r²SCAN+U predicts that AlFeNa<sub>2</sub>O<sub>4</sub> in Pc, monoclinic has a V/N of 13.0 Å^3/atom.